TaMo2Cr (space group F-43m, no. 216) | r²SCAN | number of 5d electrons per tantalum atom in filled states: 3.9 | occupied Ta 5d band centre relative to EF: -2.38 eV | number of 4d electrons per molybdenum atom in filled states: 5.2 | occupied Mo 4d band centre relative to EF: -2.57 eV | number of 3d electrons per chromium atom in filled states: 5.1 | occupied Cr 3d band centre relative to EF: -1.65 eV
HfTi3Bi2 (space group C2/m) | r²SCAN | number of 5d electrons per hafnium atom in filled states: 3.1 | occupied Hf 5d band centre relative to EF: -2.14 eV | number of 3d electrons per titanium atom in filled states: 2.9 | occupied Ti 3d band centre relative to EF: -1.25 eV | number of 6s electrons per bismuth atom in filled states: 1.7 | occupied Bi 6s band centre relative to EF: -11.62 eV
KNi3AlSi3O10(OH)2 (space group P1, no. 1) | r2SCAN+U | number of 1s electrons per hydrogen atom in filled states: 0.3 | occupied H 1s band centre relative to the VBM: -6.88 eV | number of 3p electrons per silicon atom in filled states: 0.9 | occupied Si 3p band centre relative to the VBM: -6.03 eV | number of 2p electrons per oxygen atom in filled states: 5.2 | occupied O 2p band centre relative to the VBM: -4.05 eV
BaNi2F6 (space group P-31m, no. 162) | r2SCAN+U | number of 5p electrons per barium atom in filled states: 6.0 | occupied Ba 5p band centre relative to the VBM: -9.81 eV | number of 3d electrons per nickel atom in filled states: 8.1 | occupied Ni 3d band centre relative to the VBM: -1.62 eV | number of 2p electrons per fluorine atom in filled states: 5.8 | occupied F 2p band centre relative to the VBM: -2.96 eV
Ti2FeCo (space group P4/mmm, no. 123) | r²SCAN | number of 3d electrons per titanium atom in filled states: 2.9 | occupied Ti 3d band centre relative to EF: -2.25 eV | number of 3d electrons per iron atom in filled states: 6.9 | occupied Fe 3d band centre relative to EF: -1.97 eV | number of 3d electrons per cobalt atom in filled states: 7.8 | occupied Co 3d band centre relative to EF: -2.52 eV
ZrPd2Cd (space group Fm-3m, no. 225) | r²SCAN | number of 4d electrons per zirconium atom in filled states: 3.0 | occupied Zr 4d band centre relative to EF: -2.58 eV | number of 4d electrons per palladium atom in filled states: 9.3 | occupied Pd 4d band centre relative to EF: -3.42 eV | number of 4d electrons per cadmium atom in filled states: 9.9 | occupied Cd 4d band centre relative to EF: -8.99 eV
C14H9CuN6S (space group Ama2, no. 40) | r2SCAN+rVV10 | number of 1s electrons per hydrogen atom in filled states: 0.6 | occupied H 1s band centre relative to the VBM: -7.17 eV | number of 3p electrons per sulfur atom in filled states: 4.4 | occupied S 3p band centre relative to the VBM: -3.46 eV
Cd2Cr3O8 (space group P-1) | r2SCAN+U | number of 4d electrons per cadmium atom in filled states: 9.9 | occupied Cd 4d band centre relative to the VBM: -7.19 eV | number of 3d electrons per chromium atom in filled states: 3.9 | occupied Cr 3d band centre relative to the VBM: -3.20 eV | number of 2p electrons per oxygen atom in filled states: 5.0 | occupied O 2p band centre relative to the VBM: -3.37 eV
B2S3 (space group Cc, no. 9) | r²SCAN | number of 2p electrons per boron atom in filled states: 2.3 | number of 3p electrons per sulfur atom in filled states: 4.2 | occupied S 3p band centre relative to the VBM: -4.38 eV
C13H9N7O8S2Zn (space group C2/c, no. 15) | r2SCAN+rVV10 | number of 3d electrons per zinc atom in filled states: 10 | occupied Zn 3d band centre relative to the VBM: -4.81 eV | number of 2p electrons per carbon atom in filled states: 2.5 | occupied C 2p band centre relative to the VBM: -5.31 eV | number of 2p electrons per oxygen atom in filled states: 4.5 | occupied O 2p band centre relative to the VBM: -3.54 eV
Ca2Ni4GeSi3 (space group P-4m2, no. 115) | r²SCAN | number of 3p electrons per silicon atom in filled states: 3.3 | occupied Si 3p band centre relative to EF: -3.35 eV
TlSrVO4 (space group P212121) | r²SCAN | number of 2p electrons per oxygen atom in filled states: 4.9 | occupied O 2p band centre relative to the VBM: -2.22 eV